Computed values

AlIrBr6 [No. 5], at 600 K by r2SCAN+rVV10 → median velocity of phonons carrying heat along the best-conducting direction 1.6 km s⁻¹, median lifetime of phonons carrying heat along the best-conducting direction 10 ps
K2Ti4O9 [C2/m], at 600 K by r2SCAN meta-GGA → median velocity of phonons carrying heat along the best-conducting direction 2.2 km s⁻¹, median lifetime of phonons carrying heat along the best-conducting direction 0.48 ps
Ca2PtO4 [No. 65], at 300 K by r2SCAN meta-GGA → median velocity of phonons carrying heat along the worst-conducting direction 2.2 km s⁻¹, median τph (heat carriers, lowest-κ direction) 23 ps
CaBi2O6 [No. 162], at 300 K by r2SCAN meta-GGA → median velocity of phonons carrying heat along the best-conducting direction 2.1 km s⁻¹, median lifetime of phonons carrying heat along the best-conducting direction 14 ps
m-tantalum trisulfide, at 300 K by r2SCAN+rVV10 → median velocity of phonons carrying heat along the worst-conducting direction 1.5 km s⁻¹, median τph (heat carriers, lowest-κ direction) 83 ps
In(TeO3)Cl [No. 14], at 300 K by r2SCAN+rVV10 → median velocity of phonons carrying heat along the best-conducting direction 2.1 km s⁻¹, median lifetime of phonons carrying heat along the best-conducting direction 18 ps
MgGeTeO6 [P-31c], at 600 K by r2SCAN meta-GGA → median velocity of phonons carrying heat along the best-conducting direction 3.1 km s⁻¹, median lifetime of phonons carrying heat along the best-conducting direction 4.1 ps
FeIn2PuO8 [No. 65], at 300 K by r2SCAN+U → median velocity of phonons carrying heat along the best-conducting direction 3.1 km s⁻¹, median lifetime of phonons carrying heat along the best-conducting direction 13 ps